First-principles data

compound  space group  system  theory  result
BiSbTe$_3$  C2/m  atomically thin sheet, 2 layers  PBE+D3(BJ)  cleavage energy 0.5 J/m²
HgZnSe2  R3m  -  optB88-vdW  lowest optical phonon at the zone centre (negative if imaginary) 41.53 cm⁻¹
Nb$_2$Se$_3$  P2$_1$/m  (010) surface plane, 5.2 Å film  PBEsol  surface ionization energy 4.8 eV
NiH  Fm-3m  -  PET-OMat, quasi-harmonic to first order (on a structure that the potential relaxed and DFT didn't)  mean linear thermal expansion at 300 K by a learned potential 18.4 10⁻⁶/K; mean Grüneisen parameter at 300 K by a learned potential 2.09; thermal expansion along a at 300 K by a learned potential 18.4 10⁻⁶/K; thermal expansion along b at 300 K by a learned potential 18.4 10⁻⁶/K; thermal expansion along c at 300 K by a learned potential 18.4 10⁻⁶/K
ScAlN$_2$  P$\bar{4}$m2  -1% biaxial strain in the (001) plane  PET-OMAD-S (machine-learned potential)  energy relative to the unstrained cell 1.530 meV/atom; mean in-plane stress, positive in tension -2.033 GPa
NH$_4$PBr$_4$  P2$_1$  -  r²SCAN+D4  density 2.73 g/cm³; energy above competing phases 27 meV/atom
Sr$_2$SnSiO$_6$  Fm$\bar{3}$m  -  HSE06  calculated least direct gap 3.68 eV
CsCl-type LuHg  Pm-3m  -  r²SCAN+SOC  density of states within about 0.2 eV of the Fermi level 0.520 states/eV per atom; mean Fermi velocity 6.533 10⁵ m/s